Computed values

According to r2SCAN + spin-orbit coupling, electrons in BaMg(SeO4)2 [R-3] has a highest power factor over relaxation time (300 K) of 3.0 ×10¹⁰ W/(m K² s), a highest power factor over relaxation time (600 K) of 8.2 ×10¹⁰ W/(m K² s) and a highest power factor over relaxation time (900 K) of 14 ×10¹⁰ W/(m K² s).
According to r2SCAN meta-GGA, hexagonal Hf6Si2B [No. 189] has a plasma frequency of 3.18 eV, a rms Fermi velocity of 4.04 ×10⁵ m/s, a resistivity times mean free path of 20.1 ×10⁻¹⁶ Ω m², a lowest plasma frequency of 2.12 eV, a highest plasma frequency of 4.63 eV and a resistivity times mean free path along best axis of 9.58 ×10⁻¹⁶ Ω m².
According to r2SCAN+rVV10, orthorhombic K3InBi2 [No. 72] has an electron density of states mass of 0.097 m_e, an effective density of conduction states at 300 K of 7.6e+17 per cm³, a distance to the next conduction band of 0.82 eV, a hole mass of 2.6 m_e, a hole density of states mass of 6.5 m_e and an effective density of valence states at 300 K of 4.2e+20 per cm³.
According to r2SCAN meta-GGA, the (0001) surface plane of rhombohedral NaNdS2 [No. 166] (half a layer of Na termination above S) has a surface energy of 0.50 J/m2.
According to r2SCAN meta-GGA, trigonal Ba2Cu2AlF11 [No. 145] has an energy above hull of 0.0 meV/atom, a cohesive energy of 4.84 eV/atom and a density of 4.89 g/cm³.
At the r2SCAN meta-GGA level, monoclinic V5O9 [No. 15] shows a largest atomic moment of 1.29 μB, a magnetisation of 0.56 T, a size of the spin polarisation at Fermi level of 100 % and a lead of parallel spins over the best other order of 8 meV per magnetic atom.
According to r2SCAN meta-GGA, monoclinic Ba2Pd6InGe [No. 12] has an interband ε2 (3 eV) of 9.8 and an interband ε2 (5 eV) of 4.0.
According to AM05, Ti5Co [P4/mmm] has an energy of formation of -0.12 eV/atom.
At the r2SCAN shifted to the HSE06 gap level, orthorhombic potassium phosphate tribasic (K3PO4) [No. 62] shows an onset of direct absorption at 1 per μm of 6.78 eV, a calculated onset above band gap of 0.96 eV, an onset of direct absorption at 10 per μm of 7.41 eV, a direct absorption at 589 nm of 0.00 per μm and an efficiency of an ideal solar cell 0.5 μm thick by direct absorption of 0.0 %.
According to HSE06 hybrid DFT, trigonal Nb2Ru [No. 164] (remark: without LO-TO splitting) has a top optical phonon of 255 cm-1.
At the r2SCAN meta-GGA level, orthorhombic Cu5Sb4Te5 [No. 44] shows a density of 6.14 g/cm³, an energy above competing phases of -3 meV/atom, a cohesive energy of 3.01 eV/atom and a states at Fermi level of 0.23 per eV per atom.
According to r2SCAN meta-GGA, tetragonal YV2Ru2 [No. 139] has an interband ε2 (3 eV) of 23 and an interband ε2 (5 eV) of 12.
At the r2SCAN+rVV10 level, Ni(111) on PbWO4(101) (scheelite type) shows a spacing of 2.05 Å.
At the r2SCAN meta-GGA level, monoclinic Y8NiAu2 [No. 12] shows an elastic constant (C11) of 83.3 GPa, an elastic constant (C12) of 36.7 GPa, an elastic constant (C13) of 45.4 GPa, an elastic constant (C22) of 96.1 GPa, an elastic constant (C23) of 41.9 GPa and an elastic constant (C33) of 83.2 GPa.
At the r2SCAN+rVV10 level, the (110) surface of Pd(SO4)2 [C2/m] (ending in O over O and S) shows an outer atoms move out from slab middle (O) of 0.01 Å.
According to r2SCAN meta-GGA, hcp iridium [No. 194] has a density of 22.23 g/cm³, a mean distance to the nearest neighbour of 2.721 Å, a lattice constant a of 2.736 Å, a lattice constant c of 4.430 Å and a mean distance from the Ir site to its 12 nearest neighbours of 2.728 Å. In the lab, Ir (Fm-3m) shows a density of 22.5 g/cm³ (given as specific gravity).
At the r2SCAN meta-GGA level, monoclinic Li4ScOsO6 [No. 5] shows a net moment of 0.00 μB/atom.
At the HSE06 hybrid DFT level, substitutional nitrogen on the oxygen site in tetragonal Cu2MgO4 [No. 88] shows a transition level above valence band (+1/0) of 0.88 eV and a transition level below conduction band (+1/0) of 1.23 eV.
According to HSE06 hybrid DFT, the (110) surface plane of monoclinic Ba2Ti3O8 [No. 12] (O termination above O and BaTi, from the bulk band edges) has a surface ionization energy of 5.76 eV.
According to r2SCAN meta-GGA, tetragonal Sc2MoO6 [No. 136] has a mean Bader charge (Sc) of 2.14 e, a mean Bader charge (Mo) of 2.93 e and a mean Bader charge (O) of -1.20 e.
According to EV93, a neutral Fe-on-Si antisite (9-fold site) in Zr2FeSi2 [C2/m] (30-atom cell) (remark: doubtful) has a density of states within about 0.4 eV of the Fermi level of 0.754 states/eV per atom, a spin polarisation near the Fermi level of -2.27 %, a net spin moment of the cell of 3.078 μB and a largest spin moment on one atom of 1.905 μB.
At the r2SCAN meta-GGA level, the (001) surface of LaGe5 [Immm] (ending in half a plane of LaGe over 2 Ge) shows a work function of 3.08 eV.
According to r2SCAN+rVV10, tetragonal AgIn5S8 [No. 111] (for T = 600 K) has a median speed (heat carriers along the worst direction) of 1.4 km/s and a median lifetime (heat carriers along the worst direction) of 25 ps.
According to HSE06+D3, monoclinic Al2S2IBr [No. 8] (under +2.4% shear between [010] and [100]) has a calculated smallest direct gap of 2.846 eV, an energy relative to the unstrained cell of 0.278 meV/atom and a shear stress of 0.127 GPa.
According to r2SCAN meta-GGA, orthorhombic LuOsB4 [No. 55] has a mean Bader charge (Lu) of 1.79 e, a mean Bader charge (Os) of -0.11 e and a mean Bader charge (B) of -0.42 e.
At the r2SCAN+rVV10 level, hexagonal boron monosulfide (BS) [No. 194] shows a volume of 10.8 Å³/atom.
According to r2SCAN+rVV10, rhombohedral RbDyO2(0001) with a cubic CaF2(111) overlayer, lattice match 2 has a work of separation of 0.130 J/m², a shortest distance across of 3.16 Å and an interface dipole of 0.145 eV.
At the r2SCAN meta-GGA level, the (100) surface plane of orthorhombic Sc2Pt3Si2 [No. 55] (Pt termination above Sc) shows an outer atoms move out from slab middle (Pt) of -0.32 Å.
According to SevenNet-0+D3(BJ) (machine-learned potential), rhombohedral ScAsO3 [No. 160] has an elastic constant C44 of 22.78 GPa, a Poisson's ratio (Hill average) of 0.351, a longitudinal speed of sound in a polycrystal of 5.778 km/s, a transverse speed of sound in a polycrystal of 2.771 km/s and an elastic Debye temperature of 380.2 K.
At the r2SCAN+rVV10 level, trigonal Ag3I2Cl [No. 156] shows a volume of 31.6 Å³/atom.
At the r2SCAN+rVV10 level, hexagonal Ba3Sr3As4P2 [No. 189] shows a gap slope with pressure of 6.7 meV/GPa, a calculated gap slope with log volume of -0.28 eV, a calculated least direct gap slope with log volume of 0.56 eV and a hydrostatic bulk modulus of 42.4 GPa.
At the r2SCAN meta-GGA level, monoclinic SrMnN2 [No. 14] shows a net moment of 0.00 μB/atom.